Simulation summary

r²SCAN predicts that YRuGa4 (space group P21/m) has an ε_1 at 633 nm of -0.10 and an imaginary dielectric function ε_2(633 nm) of 23. r²SCAN+rVV10 with HSE06 band edges predicts that the hafnium oxide (210) (polar orthorhombic hafnia structure)–nickel monoaluminide (110) interface has an n-type Schottky barrier height of 2.44 eV. HSE predicts that NaSr2AcTe4 (space group P2/m) has a V/N of 37.2 A^3/atom. r²SCAN+rVV10 predicts that Ba6Te3SeS2 (space group C2/m) has an rms displacement of Se along the a axis at 298 K of 0.110 Å, a r.m.s. amplitude of vibration of selenium parallel to the b axis at 298 K of 0.111 Å, a r.m.s. amplitude of thermal vibration of Se along the c-axis at T = 298 K of 0.112 Å, an rms displacement of S along the a axis at 298 K of 0.114 Å, a r.m.s. amplitude of vibration of sulfur parallel to the b axis at 298 K of 0.114 Å and a r.m.s. amplitude of thermal vibration of S along the c-axis at T = 298 K of 0.115 Å. HSE predicts that the TlBe2(BO3)F2(10-14) surface (space group R32) (top layer O, then Be, from the bulk band edges) has a surface ionization potential of 8.05 eV. r²SCAN gives defect chalcopyrite zinc indium telluride a V/N of 34.3 A^3/atom. r²SCAN predicts that Al3C2N (space group Cm) has an E_hull (compound itself excluded from the hull) of 89 meV atom⁻¹ and an atomisation energy per atom of 5.72 eV atom⁻¹. optB88-vdW predicts that ReCo3 (space group P63/mmc) (remark: doubtful) has a N(E) within ~0.2 eV of E_F of 1.204 states/eV per atom. r²SCAN shifted to the HSE06 gap predicts that NaCuHf2Se5 (space group Cmcm) has a refractive index at 589 nm for light polarized along a of 3.38, a refractive index at 589 nm for light polarized along b of 2.89 and an index of refraction for c-polarized light (589 nm) of 3.58. r²SCAN predicts that PrPtIn (space group P-62m) has an incompressibility of 99 GPa. r²SCAN predicts that the 155Gd Mössbauer spectrum of Gd3Si2O6Cl5 (space group C2/m) has an average isomer shift relative to the SmPd3 source of 0.56 mm/s. r²SCAN predicts that YCoSi2 (space group P21/m) has a V/N of 16.1 A^3/atom. r²SCAN gives Ca2ZnGe2O7 (space group P-421m) a maximum electronic contribution to the Pockels coefficient of 0.12 pm/V. r²SCAN gives Ru3Ga2Al (space group Cmmm) a CIELAB lightness of 61, a CIE a* of 10, a b* value of -16 and a C* value in CIELAB color space of 19. r²SCAN+U gives CsK2YbCr2O8 (space group Cm) an Yb 5d partial density of states at the Fermi level per eV per Yb atom of 0.038, an Yb 4f partial density of states at the Fermi level per eV per Yb atom of 1.82, a Cr 3d partial density of states at the Fermi level per eV per Cr atom of 0.43 and an O 2p partial density of states at the Fermi level per eV per O atom of 0.11. r²SCAN predicts that Sc3PdSn2 (space group P4/mmm) has a V/N of 21.1 A^3/atom. r²SCAN with HSE06 band edges predicts that interstitial Cu in Cu3VSe4 (space group P-43m) has an ε(+1/0) − E_v of 1.09 eV, an E_c − ε(+1/0) of 0.64 eV, an ε(0/-1) − E_v of 1.36 eV and an E_c − ε(0/-1) of 0.37 eV. optB88-vdW predicts that GeIn2S2Te2 (space group R3m) has a V/N of 27.1 A^3/atom. HSE06@PBE gives a sheet of Ag2BrI (180°-twisted bilayer, I-on-Ag stacking) (remark: doubtful) an ionization potential of 6.77 eV. r²SCAN predicts that VCrRhPt (space group I-4m2) has an enthalpy of formation of -0.42 eV atom⁻¹. r²SCAN predicts that Ba2ZnS2F2 (space group P-4m2) has an average vibrational frequency of the barium atoms of 104 cm⁻¹, an average vibrational frequency of the zinc atoms of 134 cm⁻¹, an average vibrational frequency of the sulfur atoms of 202 cm⁻¹ and an average vibrational frequency of the fluorine atoms of 242 cm⁻¹. r²SCAN with HSE06 band edges gives an Al dopant on a Zr site (Al_Zr) in lanthanum zirconium oxide (space group C2/m) (growth conditions giving the lowest defect formation energy) (remark: further charges may be stable) an E_form at the VBM (q = +1) of 1.38 eV, an E_form at the VBM (q = 0) of 2.46 eV and an E_form at the VBM (q = -1) of 3.57 eV. HSE predicts that L10 manganese aluminum (+0.5% uniaxial deformation along [100]) (remark: doubtful) has a V/N of 15.3 A^3/atom. r²SCAN+U and HSE06 gives Ca2CoWO6 (space group R3) a highest infrared-active longitudinal optical mode frequency of 835 cm⁻¹.